Formula, Space group, Functional, Remark, Total spin moment [μB/formula unit]
B2Mo2Rh, "Immm, orthorhombic", r2SCAN meta-GGA, -, 0.00
BiErPd, "F-43m, cubic", HSE06 hybrid DFT, other calculations of this phase find no net moment, 3.00
PdO2, P42/mnm, HSE06 hybrid DFT, -, 0.00
WMnIr2, P4/mmm, r2SCAN meta-GGA, -, 1.57
Co2MnSb2Ta, "P-4m2, tetragonal", r2SCAN meta-GGA, -, 4.00
NTi3Zr3, "Fd-3m, cubic", r2SCAN meta-GGA, -, 2.83
PtRaSi, "P2_13, cubic", r2SCAN meta-GGA, -, 0.00
HfPd2S6, "P3m1, trigonal", r2SCAN+rVV10, -, 0.00